formula & symmetry & method & result \\
\hline
Ba2CuFO2 & R-3m, rhombohedral & r2SCAN meta-GGA & stiffness coefficient c11 83.9 GPa; stiffness coefficient c12 53.0 GPa; stiffness coefficient c13 39.8 GPa; stiffness coefficient c33 47.0 GPa; stiffness coefficient c44 14.3 GPa; stiffness coefficient c14 0.2 GPa \\
Cu2Sn2Sr & C2/m, monoclinic & r2SCAN meta-GGA & stiffness coefficient c44 49.8 GPa; stiffness coefficient c55 33.1 GPa; stiffness coefficient c66 25.4 GPa; stiffness coefficient c15 -6.6 GPa; stiffness coefficient c25 9.9 GPa; stiffness coefficient c35 -16.7 GPa \\
Ca2Cu3Ge4Mn & P-4m2, tetragonal & r2SCAN meta-GGA & stiffness coefficient c11 123 GPa; stiffness coefficient c12 53.5 GPa; stiffness coefficient c13 66.0 GPa; stiffness coefficient c33 129 GPa; stiffness coefficient c44 41.0 GPa; stiffness coefficient c66 40.8 GPa \\
LiFeO2 & Pna21 & r2SCAN+U & stiffness coefficient c44 41.8 GPa; stiffness coefficient c55 39.2 GPa; stiffness coefficient c66 40.8 GPa \\
BiScSe & P4/nmm, tetragonal & r2SCAN+rVV10 & stiffness coefficient c11 117 GPa; stiffness coefficient c12 41.0 GPa; stiffness coefficient c13 21.3 GPa; stiffness coefficient c33 99.3 GPa; stiffness coefficient c44 22.8 GPa; stiffness coefficient c66 59.3 GPa \\
Au2BaGe2Y & P-3m1, trigonal & r2SCAN meta-GGA & stiffness coefficient c11 143 GPa; stiffness coefficient c12 46.6 GPa; stiffness coefficient c13 54.0 GPa; stiffness coefficient c33 69.8 GPa; stiffness coefficient c44 30.7 GPa; stiffness coefficient c14 7.0 GPa \\
C16H22CdN4O8 & P-1, triclinic & r2SCAN+rVV10 & stiffness coefficient c24 -6.7 GPa; stiffness coefficient c25 2.4 GPa; stiffness coefficient c26 10.0 GPa; stiffness coefficient c34 -2.9 GPa; stiffness coefficient c35 1.2 GPa; stiffness coefficient c36 1.7 GPa \\
AgAl4InTe8 & C2, monoclinic & r2SCAN+rVV10 and r2SCAN & stiffness coefficient c11 58.3 GPa; stiffness coefficient c12 28.0 GPa; stiffness coefficient c13 12.6 GPa; stiffness coefficient c22 48.7 GPa; stiffness coefficient c23 27.8 GPa; stiffness coefficient c33 58.1 GPa \\